## Co3Ag2Cu2 (space group R3m)
PBEsol+DMFT results
Sommerfeld constant: 101.43 mJ/(mol K²)

## Zr2NiAs2 (space group P6_3/mmc)
PBEsol+DMFT results
Sommerfeld constant: 1.190 mJ/(mol K²)

## Nb2MoGa2 (space group P4/mbm), (100) facet, slab thickness = 13.5 Å
PBEsol+DMFT results
Sommerfeld constant: 10.160 mJ/(mol K²)

## SrPd2Al2 (space group P4/nmm)
r2SCAN results
energy above hull (E_hull): 14 meV/atom
atomization energy per atom: 4.21 eV/atom
DOS at the Fermi level: 0.49 per eV per atom
unrenormalised electronic heat capacity coefficient: 5.80 mJ/(mol K²)
ρ: 5.87 g/cc